r²SCAN+U predicts that VGaFe$_{2}$O$_{6}$ in Pna2$_{1}$ has a cell volume of 423.2 Å³ and a number of atoms in the cell of 40.
r²SCAN+SOC predicts that Ga$_{2}$MoTi$_{3}$ in P4/mmm has a cell volume of 94.40 Å³, a number of atoms in the cell of 6 and a volume per atom of 15.73 Å³.
PET-OMAD-S+D3(BJ) (machine-learned potential) gives Zn$_{4}$Te$_{3}$Se in P$\bar{4}$3m a cell volume of 204.9 Å³ and a number of formula units Z of 1.
CHGNet 0.3.0+D3(BJ) (machine-learned potential) gives ordered HfS$_{0.5}$Se$_{1.5}$ in P$\bar{3}$m1 a cell volume (12 atoms) of 277.9 Å³.
PET-OMat-S (machine-learned potential) predicts that tetragonal thallium indium ditelluride has a cell volume of 558.5 Å³ and a number of formula units Z of 4.
r2SCAN predicts that Pd$_{5}$CoSi$_{3}$ in I$\bar{4}$m2 has a cell volume (Z = 2) of 264.1 Å³ and a volume per atom of 14.67 Å³.
r2SCAN gives SnZnBa$_{2}$ in Fm$\bar{3}$m a cell volume of 587.2 Å³ and a number of atoms in the cell of 16.
r2SCAN predicts that ReCsF$_{5}$ in C2/m has a cell volume (14 atoms) of 246.5 Å³ and a volume per atom of 17.61 Å³.
MS-PBEl predicts that SnZnK$_{2}$Se$_{4}$ in I$\bar{4}$2m has a cell volume (16 atoms) of 470.1 Å³ and a volume per atom of 29.38 Å³.
rev-vdW-DF2 gives orthorhombic silicon diselenide a cell volume of 333.1 Å³, a number of formula units Z of 4 and a volume per atom of 27.76 Å³.
BEEF-vdW gives Co3Pd2 in P4/mmm a cell volume (Z = 2) of 130.8 Å³.
PBE predicts that Sr3(BO3)As in P63/mmc has a cell volume (16 atoms) of 320.5 Å³ and a volume per atom of 20.03 Å³.
PBEsol gives Al$_{11}$Nb$_{2}$Ti$_{3}$ in P4mm a cell volume of 250.1 Å³, a number of formula units Z of 1 and a volume per atom of 15.63 Å³.
r²SCAN+rVV10 predicts that δ-TaN in Fm-3m has a cell volume of 84.48 Å³ and a number of atoms in the cell of 8.
r²SCAN+rVV10 predicts that Pt2CrSe6 in C2/m has a cell volume of 390.2 Å³ and a number of atoms in the cell of 18.
SG4 predicts that Pd$_{7}$Sr in Fm$\bar{3}$m has a cell volume of 510.5 Å³, a number of atoms in the cell of 32 and a volume per atom of 15.95 Å³.
r²SCAN+rVV10 predicts that GeClF$_{3}$ in R3m has a cell volume (hexagonal axes) of 291.8 Å³ and a number of atoms in the cell of 15.
PBE+D3 gives LaBrCl$_{2}$ in Pm a cell volume (8 atoms) of 224.5 Å³.
PET-OMAD-S+D3(BJ) (machine-learned potential) gives Zn$_{2}$Hg$_{2}$PbCdS$_{6}$ in P1 a cell volume (Z = 1) of 239.0 Å³ and a volume per atom of 19.91 Å³.
r²SCANh gives Ag$_{4}$CrIr$_{3}$S$_{8}$O$_{32}$ in P$\bar{1}$ a cell volume (Z = 1) of 601.0 Å³.
r2SCAN gives AlNi$_{2}$Si in P4/mmm a cell volume of 45.12 Å³ and a number of formula units Z of 1.
SevenNet-l3i5+D3(BJ) (machine-learned potential) gives Cs3CdCl5 in I4/mcm a cell volume (36 atoms) of 1286 Å³.
r2SCAN predicts that LuTe (lutetium monotelluride) in P$\bar{6}$m2 has a cell volume (Z = 1) of 55.30 Å³ and a volume per atom of 27.65 Å³.
r²SCAN+rVV10 gives Na2CuSb2 in C2/m a cell volume of 481.2 Å³ and a number of formula units Z of 4.